Crystal, Symmetry, Functional, Remark, Result
MnPd2, Immm, AM05, not the ground state, total magnetic moment 4.49 μB/formula unit
rhombohedral cesium germanium chloride, -, r2SCAN+rVV10, -, net magnetic moment 0.00 μB/formula unit
Zn₂TeS, "Cm, no. 8", HSE06, -, net moment 0.00 μB/formula unit
Sc₂TiSi, "P4/nmm, no. 129", r2SCAN, the magnetic order is undecided, magnetic moment 0.6 μB/formula unit
CaZn₁₁, "I4₁/amd, no. 141", r2SCAN, -, magnetic moment per formula unit 0.00 μB
K₄La₃PaS₈, "R-3m, no. 166", r2SCAN+rVV10, -, magnetic moment per formula unit 0.00 μB
Y2NiRuO6, P21/c, r2SCAN, -, net magnetisation 0.00 μB per formula unit
Zr₁₅TaO₃₂, "I222, no. 23", r2SCAN, the magnetic order is undecided, total magnetic moment per formula unit 1.00 μB
potassium niobate, "Amm2, no. 38", r2SCAN, -, total spin moment per formula unit 0.00 μB
Mn₂ZrPbO₆, "R3, no. 146", LDA, another spin order may be lower, magnetic moment 2.0 μB per formula unit
CuC10O2N2H8S2, P-1, r2SCAN+rVV10, -, net moment 1.0 μB/formula unit
CaPdCu₂Be₂, "Cmmm, no. 65", r2SCAN, -, total magnetic moment per formula unit 0.00 μB
silver iodate, "R-3, no. 148", r2SCAN, -, total magnetic moment per formula unit 0.00 μB
CsMgWN₃, "C222₁, no. 20", r2SCAN, -, net magnetic moment 0.00 μB/formula unit
Ca4MnF10, R-3m, r2SCAN+U, -, total spin moment 0.00 μB per formula unit
Li2ZnMnCl6, R3, r2SCAN+U, -, magnetic moment 0.00 μB/formula unit
Ti3Ru, Fm-3m, LDA (VWN), -, net magnetic moment 0.00 μB per formula unit
CrCo₂Ni₂, "C2/m, no. 12", LDA, doubtful; another spin order may be lower, magnetic moment 2.12 μB per formula unit
Rb₄MgFe₃F₁₂, "C222, no. 21", PBE+U, another spin order may be lower, total magnetic moment 12.0 μB per formula unit
α-vanadium pentoxide, -, r2SCAN+U, -, magnetic moment 0.00 μB per formula unit
VMnGa5, Cmmm, r2SCAN, -, total magnetic moment 2.95 μB per formula unit
OsInGa2, P-421m, r2SCAN, -, total spin moment 0.00 μB/formula unit
Hf5MnSb2, I4/mcm, PBEsol, -, total magnetic moment per formula unit 0.71 μB
orthorhombic perovskite calcium hafnate, -, PBEsol, -, magnetic moment 0.00 μB per formula unit
SrNiO₂, "Cmcm, no. 63", PBEsol, other calculations of this phase find no net moment, magnetic moment per formula unit 1.63 μB
Fe₃Ni₅, "P2/m, no. 10", r2SCAN, another spin order may be lower, total magnetic moment per formula unit 12.29 μB
VSnS₃Se, "P3m1, no. 156", r2SCAN+rVV10, another spin order may be lower, magnetic moment 1.05 μB per formula unit
Dy4Pt4BiSb3, P-43m, PBEsol+U+SOC, another spin order may be lower, total magnetic moment 19.66 μB per formula unit
ZnGa₂GeO₆, "R3, no. 146", r2SCAN, -, net moment per formula unit 0.00 μB
KMoSe₂, "Cmmm, no. 65", r2SCAN, -, total spin moment 0.00 μB per formula unit
Zr₂O₄(CO₂), "R-3m, no. 166", r2SCAN+rVV10, -, total spin moment 0.00 μB/formula unit
NaAlTe₂, "P-4m2, no. 115", r2SCAN, -, net magnetic moment 0.00 μB/formula unit